Task: estimate the r2SCAN+DMFT at 600 K with no U on the anions and a fixed double counting result for CsFe2GeAs in I4mm (double counting: fixed, bands: r2scan, kelvin: 600, wavelength: 5000).
Answer: energy gap of the paramagnetic phase in the DMFT optical-response calculation 0.0 eV, reflectance at a wavelength of 5000 nm from dynamical mean-field theory 65 %, optical absorption coefficient α at λ = 5000 nm (DMFT) 15.8 per μm, DMFT optical conductivity integrated up to 0.5 eV, normalized to the band-structure value 69 %, solar-weighted absorptance of a smooth, flat surface from dynamical mean-field theory 58 % and daylight transmittance of a 10 nm film of the metal from dynamical mean-field theory 44 %